Simulation summary

hexagonal La₂O₃, oxygen–lanthanum divacancy | PBE0 (remark: the host may rearrange around v_La–v_O(+1)) | (+/−) charge transition level above the VBM 1.73 eV
MgAg₂SnSe₄ [I4̄2m, No. 121], +1.5% biaxial strain in the (110) plane | PET-OMAD-S (machine-learned potential) | total energy per atom referenced to zero strain 2.771 meV/atom | average in-plane stress (tensile positive) 1.087 GPa
Sc₂CF₂ [P3̄m1, No. 164], fluorine-site sulfur, in the growth that favours it most | r2SCAN+rVV10 with HSE06 band edges | formation energy in the 0 charge state with the Fermi level at the valence band maximum 3.12 eV | formation energy in the -1 charge state with the Fermi level at the valence band maximum 3.18 eV
Rb₂NpO₅ [P4/mmm, No. 123] | HSE | maximum absolute site-projected moment within O spheres 0.32 Bohr magnetons
Ga0.867Mn0.133Sb [F-43m], random alloy | r2SCAN+rVV10 | atomic volume 28.6 Å³ per atom
beta-Ge₃N₄ [P6₃/m, No. 176] | r²SCAN | density 5.27 g/cm3 | atomization energy per atom 4.56 eV atom⁻¹; vs experiment: Ge3N4 (hexagonal): density = 5.25 g/cm³ (powder, 298 K)
Ba₃Ti₂O₇ [Imm2, No. 44], -3% biaxial strain in the (010) plane | HSE | theoretical band-gap energy 3.47 eV
Ni₂Zn [C2/m, No. 12] | r2SCAN + SOC | MCA constant 0.43 MJ/m³ | magnetocrystalline anisotropy energy 0.060 meV per magnetic atom | anisotropy field 5.0 T | magnetic hardness parameter κ 3.38 | theoretical maximum energy product 9 kJ/m³ | spin magnetisation 0.22 T